Simulation summary

ScCo3C (space group Pm-3m) / DFT-r2SCAN / logarithmic volume derivative of the magnetic moment 1.89 / bulk modulus (K) 180 GPa
Zn12Pd3Ni (space group #123) / DFT-r2SCAN / cell volume per atom 13.6 A^3/atom